First-principles data

At the r²SCAN+SOC level, electron transport in Hf3N4 (hafnium nitride) (space group C2/m, monoclinic) shows a Seebeck coefficient at 900 K and a carrier concentration of 1e+18 cm⁻³ of -630 μV/K, a Seebeck coefficient at 900 K and a carrier concentration of 1e+19 cm⁻³ of -437 μV/K, a Seebeck coefficient at 900 K and a carrier concentration of 1e+20 cm⁻³ of -242 μV/K and a Seebeck coefficient at 900 K and a carrier concentration of 1e+21 cm⁻³ of -81 μV/K.

At the DFT-r2SCAN level, intermetallic SrRhPdSn2 (space group P4/nmm, tetragonal) shows a N_4d(EF) of Sr in states/(eV·Sr atom) of 0.35, a N_4d(EF) of Rh in states/(eV·Rh atom) of 0.31, a N_4d(EF) of Pd in states/(eV·Pd atom) of 0.23, a N_5s(EF) of Sn in states/(eV·Sn atom) of 0.054 and a N_5p(EF) of Sn in states/(eV·Sn atom) of 0.40.

According to HISS, a (010) slab of WSi2C3 (space group Imm2, orthorhombic) (19.1 Å thick) (remark: doubtful: it includes the strain energy of another functional's geometry) has a surface energy per unit area of 1.31 J m-2.

According to DFT-r2SCAN, intermetallic AuZn12Ga6 (space group R-3, rhombohedral) has a ΔHf of 0.05 eV/atom.

According to DFT-r2SCAN, PdRuO4 (palladium ruthenium oxide) (space group Cmmm, orthorhombic) has a N_4d(EF) of Pd in states/(eV·Pd atom) of 0.37, a N_4d(EF) of Ru in states/(eV·Ru atom) of 0.65 and a N_2p(EF) of O in states/(eV·O atom) of 0.16.

At the r²SCAN+rVV10 level, La4GaSe3 (space group Pm-3m) shows a density of electronic states at εF of 0.29 per eV per atom.

According to DFT-r2SCAN, intermetallic MgHfIr4Zn2 (space group P4/mmm, tetragonal) has a wavelength of the reflectance dip of 650 nm and a reflectance R(λ_dip) of 47 %.

According to non-SCC DFTB (tight binding), low cristobalite (SiO2) (+1% biaxial strain in (001), no Poisson relaxation) has an elastic strain energy of 0.622 meV per atom and an avg. in-plane stress (+ = tension) of 0.728 GPa.

According to r²SCAN+U, a (111) slab of Ni2SiO4 spinel (half a layer of Ni termination above 4 O) has a surface energy per unit area of 2.01 J m-2.

According to r²SCAN+SOC, Ca2PbSnS4 (calcium lead tin sulfide) (space group P2/m, monoclinic) has a spin splitting of the valence band of 0.00 meV, a spin-splitting coefficient αVB of 0.00 eV Å, a conduction-band spin splitting Δc of 0.00 meV and a spin-splitting coefficient α for conduction electrons of 0.00 eV Å.

According to DFT-r2SCAN, RbCuGaF6 (space group C2) has a nearest-neighbour Ga–F distance of 1.85 Å, a nearest-neighbour Cu–F distance of 1.93 Å and a nearest-neighbour Rb–F distance of 2.79 Å.

At the r²SCAN with HSE06 band edges level, an interstitial hydrogen atom in Ag4HgGe2S7 (space group Cc, monoclinic) (Δμ at the growth limit of lowest defect ΔHf) (remark: further charges may be stable) shows a defect formation enthalpy with the Fermi energy at midgap of 0.95 eV.